Computed values

SrCaMnO4 (I4mm) by HSE06 hybrid DFT → calculated widest band gap in the vicinity of the Fermi level 2.484 eV, calculated occupied-unoccupied gap 2.484 eV, maximum local spin moment 2.674 Bohr magnetons
Gd3SbO7 (Cmcm) by HSE06 hybrid DFT → calculated widest band gap in the vicinity of the Fermi level 4.513 eV, calculated occupied-unoccupied gap 4.513 eV, maximum local spin moment 6.944 Bohr magnetons
magnesium beryllium tin arsenide MgBeSn2As4 (I-4), Ag substitutional on Mg, site fraction 1/4 by r2SCAN meta-GGA → calculated widest band gap in the vicinity of the Fermi level 0.570 eV, calculated occupied-unoccupied gap 0.000 eV
NaHCN2 (Pbcm), P substituting for N (4-fold site), 12.5% P by B3PW91 → calculated widest band gap in the vicinity of the Fermi level 4.379 eV, calculated occupied-unoccupied gap 4.379 eV
MgAl2O4 spinel (Fd-3m) by DFT-LDA → calculated widest band gap in the vicinity of the Fermi level 5.318 eV, calculated occupied-unoccupied gap 5.318 eV
manganese chloride MnCl4 (C2/c), neutral Mn vacancy, supercell size: 30 atoms by DD-RSH-CAM (remark: doubtful) → calculated widest band gap in the vicinity of the Fermi level 0.999 eV
AuAsS4 (P-1), neutral Au vacancy (site 1 of 2), supercell size: 36 atoms by DD-PBE0 (remark: doubtful) → calculated widest band gap in the vicinity of the Fermi level 1.497 eV
InCaO2Cl (C2/m), neutral Cl vacancy, supercell size: 30 atoms by r2SCAN+rVV10 → calculated widest band gap in the vicinity of the Fermi level 2.995 eV, calculated occupied-unoccupied gap 0.000 eV
ordered Cs0.6Li0.4Br (Imm2), neutral Li vacancy, supercell size: 30 atoms by HSE06 hybrid DFT → calculated widest band gap in the vicinity of the Fermi level 3.538 eV, calculated occupied-unoccupied gap 1.456 eV, net μ_spin per cell 1 Bohr magnetons, maximum local spin moment 0.405 Bohr magnetons
dreyerite (VBiO4), Y substitutional on Bi, site fraction 1/6 by DD-r2SCANH+SOC → calculated widest band gap in the vicinity of the Fermi level 3.930 eV, calculated occupied-unoccupied gap 3.930 eV
potassium magnesium antimonide KMg4Sb3 (P4/mmm), Ag substitutional on Mg, site fraction 1/16 by DD-r2SCANH → calculated widest band gap in the vicinity of the Fermi level 0.757 eV, maximum local spin moment 0.267 Bohr magnetons
magnesium cadmium zinc telluride MgCd2Zn3Te6 (Cm) by HSE06 hybrid DFT → calculated widest band gap in the vicinity of the Fermi level 1.865 eV, calculated occupied-unoccupied gap 1.865 eV